Simulation summary

| crystal | space group | method | result |
|---|---|---|---|
| tetragonal Ga2RuCoLa | #119 | r2SCAN meta-GGA | states at the Fermi level per eV per atom of its element (La 5d) 0.34; states at the Fermi level per eV per atom of its element (La 4f) 0.037; states at the Fermi level per eV per atom of its element (Co 3d) 0.43; states at the Fermi level per eV per atom of its element (Ru 4d) 0.25; states at the Fermi level per eV per atom of its element (Ga 4s) 0.013; states at the Fermi level per eV per atom of its element (Ga 4p) 0.20 |
| tetragonal IrRhSrGe2 | #119 | r2SCAN meta-GGA | shear modulus 66.4 GPa; Young's modulus 162 GPa; Poisson ratio 0.22; density 9.20 g/cm³; hydrostatic bulk modulus 90.4 GPa; universal anisotropy index 0.56 |